Calculated properties

[r²SCAN] TlVO3 (Pbcm): isochoric heat capacity (50 K) = 39.5 J/(mol K), isochoric heat capacity (100 K) = 61.0 J/(mol K), isochoric heat capacity (200 K) = 84.0 J/(mol K), isochoric heat capacity (298 K) = 97.0 J/(mol K), isochoric heat capacity (600 K) = 114.5 J/(mol K), isochoric heat capacity (1000 K) = 120.5 J/(mol K)
[r²SCAN] Fe3Co2Ir3 (Pmmm): energy above hull = 120 meV/atom, cohesive energy = 5.65 eV/atom, states at Fermi level = 0.59 per eV per atom, unenhanced Sommerfeld coefficient = 11.12 mJ/(mol K²), density = 13.71 g/cm³, formation energy with spin-orbit coupling = -0.050 eV/atom
[r²SCAN] Co3Ga4 (R-3m): isochoric heat capacity (50 K) = 37.1 J/(mol K), isochoric heat capacity (100 K) = 101.5 J/(mol K), isochoric heat capacity (200 K) = 149.8 J/(mol K), isochoric heat capacity (298 K) = 162.4 J/(mol K), isochoric heat capacity (600 K) = 171.5 J/(mol K), isochoric heat capacity (1000 K) = 173.6 J/(mol K)
[GGA-PBEsol] ordered Sr0.5Ca0.5Te (R-3m): lowest optical phonon at the zone centre (negative if imaginary) = 87.31 cm⁻¹, mean linear thermal expansion coefficient at 300 K = 15.02 10⁻⁶/K, thermal expansion coefficient across the c axis at 300 K = 15.21 10⁻⁶/K, thermal expansion coefficient along the c axis at 300 K = 14.65 10⁻⁶/K, mean Grüneisen parameter at 300 K = 1.427, heat capacity at constant pressure at 300 K = 49.54 J/(mol K)
[PBEsol+DMFT] 1T-TiSe2, +1.2% uniaxial strain along [11-20]: electronic heat capacity coefficient γ = 1.638 mJ/(mol K²)
[GGA-PBEsol] Ti2In (P63/mmc): entropy at 298.15 K = 100.53 J/(mol K)
[r2SCAN+rVV10] YAgTe2 (P-421m): vibrational entropy (50 K) = 37.2 J/(mol K), vibrational entropy (100 K) = 85.2 J/(mol K), vibrational entropy (200 K) = 147.6 J/(mol K), vibrational entropy (298 K) = 186.0 J/(mol K), vibrational entropy (600 K) = 254.8 J/(mol K), vibrational entropy (1000 K) = 305.6 J/(mol K)
[r²SCAN] Cs2SrV4O12 (P4/mmm): vibrational entropy (50 K) = 70 J/(mol K), vibrational entropy (100 K) = 180 J/(mol K), vibrational entropy (200 K) = 357 J/(mol K), vibrational entropy (298 K) = 490 J/(mol K), vibrational entropy (600 K) = 770 J/(mol K), vibrational entropy (1000 K) = 998 J/(mol K)
[PBEsol+DMFT at 600 K with a fixed double counting] TaCoSi (Pnma): magnetic ions' share of the states at the poorer edge of the gap by DMFT, taken as 0 if there is no gap or a wide band sets it = 0.00 %, electronic heat capacity coefficient by DMFT = 1.95 mJ/(mol K²)
[r2SCAN, harmonic, at constant volume] MgTi3N4 (Cmmm): harmonic heat capacity at 298 K by r2SCAN = 144.0 J/(mol K)
[r²SCAN] ordered BaZn2In1.5Al0.5 (P-4m2): energy above hull = 64 meV/atom, cohesive energy = 2.43 eV/atom, states at Fermi level = 0.40 per eV per atom, unenhanced Sommerfeld coefficient = 4.75 mJ/(mol K²), density = 6.09 g/cm³
[r²SCAN] YIrInGa4 (P4/mmm): energy above hull = 29 meV/atom, cohesive energy = 4.15 eV/atom, states at Fermi level = 0.25 per eV per atom, unenhanced Sommerfeld coefficient = 4.13 mJ/(mol K²), density = 8.43 g/cm³, formation energy with spin-orbit coupling = -0.579 eV/atom